{"formula": "C8H16CuN4O2", "sg": "P-1, no. 2", "xc": "r²SCAN+rVV10", "n(C 2p) per atom summed over filled states": 2.8, "carbon 2p band centre (filled states only, valence band top at zero) [eV]": -5.66, "n(O 2p) per atom summed over filled states": 4.6, "oxygen 2p band centre (filled states only, valence band top at zero) [eV]": -4.80}
{"formula": "Nb3Mn8Ga", "sg": "R3m, no. 160", "xc": "r²SCAN", "n(Nb 4d) per atom summed over filled states": 4.4, "band center ε_4d − EF of occupied Nb states [eV]": -2.13, "n(Mn 3d) per atom summed over filled states": 5.7, "band center ε_3d − EF of occupied Mn states [eV]": -2.73, "n(Ga 4s) per atom summed over filled states": 1.2, "band center ε_4s − EF of occupied Ga states [eV]": -7.15}
{"formula": "Ca2Cu3AuGe4", "sg": "P-4m2", "xc": "r²SCAN", "n(Cu 3d) per atom summed over filled states": 9.7, "band center ε_3d − EF of occupied Cu states [eV]": -3.43, "n(Au 5d) per atom summed over filled states": 9.6, "band center ε_5d − EF of occupied Au states [eV]": -5.31, "n(Ge 4s) per atom summed over filled states": 1.6, "band center ε_4s − EF of occupied Ge states [eV]": -8.62}
{"formula": "Ba4AgInSe6", "sg": "P21/c, no. 14", "xc": "r²SCAN+rVV10", "n(Ag 4d) per atom summed over filled states": 9.9, "silver 4d band centre (filled states only, valence band top at zero) [eV]": -3.27, "n(Ba 5p) per atom summed over filled states": 6.0, "barium 5p band centre (filled states only, valence band top at zero) [eV]": -12.56, "n(In 5s) per atom summed over filled states": 1.0, "indium 5s band centre (filled states only, valence band top at zero) [eV]": -6.46}
{"formula": "LaCr4N4", "sg": "I4/m, no. 87", "xc": "r²SCAN", "n(N 2p) per atom summed over filled states": 4.1, "band center ε_2p − EF of occupied N states [eV]": -4.79}
{"formula": "NaTlIn2Cl4", "sg": "P2/m, no. 10", "xc": "r²SCAN+rVV10", "n(Tl 6s) per atom summed over filled states": 1.9, "thallium 6s band centre (filled states only, valence band top at zero) [eV]": -4.43, "n(Tl 6p) per atom summed over filled states": 0.8, "n(In 5s) per atom summed over filled states": 1.9, "indium 5s band centre (filled states only, valence band top at zero) [eV]": -3.11, "n(In 5p) per atom summed over filled states": 0.8}
{"formula": "Na2Hf(BO3)2", "sg": "R-3", "xc": "r²SCAN", "n(Hf 5d) per atom summed over filled states": 1.7, "hafnium 5d band centre (filled states only, valence band top at zero) [eV]": -3.51, "n(B 2p) per atom summed over filled states": 1.0, "boron 2p band centre (filled states only, valence band top at zero) [eV]": -4.22, "n(O 2p) per atom summed over filled states": 5.0, "oxygen 2p band centre (filled states only, valence band top at zero) [eV]": -2.48}
{"formula": "C28H28Cl6Fe2N4O2S2", "sg": "P-1, no. 2", "xc": "r²SCAN+rVV10", "n(Cl 3p) per atom summed over filled states": 5.1, "chlorine 3p band centre (filled states only, valence band top at zero) [eV]": -4.09}
{"formula": "Ni2ZnGa2", "sg": "P-3m1, no. 164", "xc": "r²SCAN", "n(Ga 4p) per atom summed over filled states": 2.5, "band center ε_4p − EF of occupied Ga states [eV]": -3.73}
{"formula": "Sc3Ru2Ge", "sg": "P4/mmm, no. 123", "xc": "r²SCAN", "n(Ge 4p) per atom summed over filled states": 3.1, "band center ε_4p − EF of occupied Ge states [eV]": -2.93}
{"formula": "K2TlScF6", "sg": "R-3, no. 148", "xc": "r²SCAN", "n(K 3p) per atom summed over filled states": 6.0, "potassium 3p band centre (filled states only, valence band top at zero) [eV]": -10.98, "n(Tl 6s) per atom summed over filled states": 1.9, "thallium 6s band centre (filled states only, valence band top at zero) [eV]": -1.85, "n(Tl 6p) per atom summed over filled states": 0.4, "thallium 6p band centre (filled states only, valence band top at zero) [eV]": -2.86}
{"formula": "LaCoAs2", "sg": "P4/nmm, no. 129", "xc": "r²SCAN", "n(La 5d) per atom summed over filled states": 2.2, "n(La 4f) per atom summed over filled states": 0.2, "band center ε_4f − EF of occupied La states [eV]": -1.88, "n(Co 3d) per atom summed over filled states": 7.9, "band center ε_3d − EF of occupied Co states [eV]": -2.03, "n(As 4s) per atom summed over filled states": 1.6}
{"formula": "K2PaNpS4", "sg": "P2/m", "xc": "r²SCAN+rVV10", "n(K 3p) per atom summed over filled states": 6.0, "band center ε_3p − EF of occupied K states [eV]": -15.22, "n(Pa 6d) per atom summed over filled states": 2.5, "n(Pa 5f) per atom summed over filled states": 1.8, "band center ε_5f − EF of occupied Pa states [eV]": -1.23, "n(Np 6d) per atom summed over filled states": 2.0}
{"formula": "Ag5Au5Sn2", "sg": "C2/m, no. 12", "xc": "r²SCAN", "n(Sn 5p) per atom summed over filled states": 3.0, "band center ε_5p − EF of occupied Sn states [eV]": -3.92}
{"formula": "In2SnGeBr6", "sg": "P4mm, no. 99", "xc": "r²SCAN+rVV10", "n(In 5s) per atom summed over filled states": 2.0, "indium 5s band centre (filled states only, valence band top at zero) [eV]": -4.16, "n(In 5p) per atom summed over filled states": 0.7, "n(Sn 5s) per atom summed over filled states": 1.9, "tin 5s band centre (filled states only, valence band top at zero) [eV]": -6.28, "n(Sn 5p) per atom summed over filled states": 1.6}
{"formula": "Hf2AuN", "sg": "Cmcm, no. 63", "xc": "r²SCAN", "n(Hf 5d) per atom summed over filled states": 2.8, "band center ε_5d − EF of occupied Hf states [eV]": -3.14, "n(Au 5d) per atom summed over filled states": 9.5, "band center ε_5d − EF of occupied Au states [eV]": -5.16, "n(N 2p) per atom summed over filled states": 4.1, "band center ε_2p − EF of occupied N states [eV]": -5.63}
{"formula": "Ra2MnB6O12", "sg": "R-3", "xc": "r²SCAN+U", "n(Mn 3d) per atom summed over filled states": 5.2, "manganese 3d band centre (filled states only, valence band top at zero) [eV]": -1.91, "n(B 2p) per atom summed over filled states": 1.1, "boron 2p band centre (filled states only, valence band top at zero) [eV]": -6.46, "n(O 2p) per atom summed over filled states": 5.0, "oxygen 2p band centre (filled states only, valence band top at zero) [eV]": -4.43}
{"formula": "La3PdAg2", "sg": "Cmmm, no. 65", "xc": "r²SCAN", "n(La 5d) per atom summed over filled states": 2.2, "band center ε_5d − EF of occupied La states [eV]": -1.83, "n(La 4f) per atom summed over filled states": 0.2, "band center ε_4f − EF of occupied La states [eV]": -1.70, "n(Pd 4d) per atom summed over filled states": 9.2, "band center ε_4d − EF of occupied Pd states [eV]": -3.34}
{"formula": "SrCaFe(PO4)2", "sg": "P-1", "xc": "r²SCAN+U", "n(Fe 3d) per atom summed over filled states": 6.2, "iron 3d band centre (filled states only, valence band top at zero) [eV]": -3.34, "n(P 3p) per atom summed over filled states": 1.0, "phosphorus 3p band centre (filled states only, valence band top at zero) [eV]": -6.42, "n(O 2p) per atom summed over filled states": 5.1, "oxygen 2p band centre (filled states only, valence band top at zero) [eV]": -4.16}
{"formula": "gunningite (ZnSO4·H2O)", "xc": "r²SCAN", "n(O 2p) per atom summed over filled states": 5.0, "oxygen 2p band centre (filled states only, valence band top at zero) [eV]": -3.45}
{"formula": "K2Ni(CO3)(PO4)", "sg": "P21/m, no. 11", "xc": "r²SCAN+U", "n(K 3p) per atom summed over filled states": 6.0, "potassium 3p band centre (filled states only, valence band top at zero) [eV]": -11.50, "n(Ni 3d) per atom summed over filled states": 8.1, "nickel 3d band centre (filled states only, valence band top at zero) [eV]": -3.36, "n(C 2p) per atom summed over filled states": 1.4, "carbon 2p band centre (filled states only, valence band top at zero) [eV]": -6.58}
{"formula": "Ta4ZnGeC2", "sg": "P-6m2", "xc": "r²SCAN", "n(Ge 4p) per atom summed over filled states": 2.9, "band center ε_4p − EF of occupied Ge states [eV]": -3.73, "n(C 2p) per atom summed over filled states": 3.3, "band center ε_2p − EF of occupied C states [eV]": -5.22}
{"formula": "Y2Ir3AuSi4", "sg": "P-4m2, no. 115", "xc": "r²SCAN", "n(Si 3p) per atom summed over filled states": 2.9, "band center ε_3p − EF of occupied Si states [eV]": -4.22}
{"formula": "La2GeSi", "sg": "Cmc21, no. 36", "xc": "r²SCAN", "n(Ge 4p) per atom summed over filled states": 2.8, "band center ε_4p − EF of occupied Ge states [eV]": -2.43, "n(Si 3p) per atom summed over filled states": 2.7, "band center ε_3p − EF of occupied Si states [eV]": -2.35}